## antiperovskite Ni$_{3}$ZnN
DFT-r2SCAN results
total spin moment per formula unit: 0.00 μB

## RbBaLaWO6 in R3
DFT-r2SCAN results
net magnetic moment: 0.00 μB/formula unit

## FeO in Fm-3m, #225
r²SCAN+D4 results
remark: in its own antiferromagnetic order
magnetic moment: 0.00 μB/formula unit

## Mn(O$_{2}$)(OH)$_{2}$·2H$_{2}$O in P2$_{1}$/c, #14
r²SCAN+U+rVV10 results
total magnetic moment: 0.00 μB per formula unit

## CuNb$_{3}$PS$_{4}$ in Pmm2, #25
DFT-r2SCAN results
total spin moment: 0.00 μB/formula unit

## PbGe$_{4}$Te$_{4}$Se in R3m, #160
vdW-DF-cx results
net moment: 0.00 μB/formula unit

## GaOBr in Pca2$_{1}$, #29
r²SCAN+rVV10 results
net moment: 0.00 μB/formula unit

## ZrPdSn in F-43m
r²SCAN+rVV10 results
net moment: 0.00 μB/formula unit

## V$_{3}$Fe$_{5}$Zn$_{2}$ in Cmmm, #65
DFT-r2SCAN results
total magnetic moment per formula unit: 0.00 Bohr magnetons

## FeNi3B2 in Fmm2
r²SCAN-L results
remark: not the ground state
total magnetic moment per formula unit: 2.56 Bohr magnetons

## Tb$_{5}$Ga$_{2}$Bi$_{2}$ in Cmce, #64
DFT-PBEsol results
remark: 4f moments left out
magnetic moment: 0.00 μB/formula unit

## PbFCl-type LaOI in P4/nmm
DFT-PBE results
net magnetic moment: 0.00 μB per formula unit